DFT results

We ran DFT-PBEsol on orthorhombic cobalt monophosphide and found that its λep is 0.277 and its mean free path le of conduction electrons at 300 K is 6.279 nm.

We ran DFT-r2SCAN on CaZn2 (#227) and found that its λep is 0.489 and its mean free path le of conduction electrons at 300 K is 7.064 nm.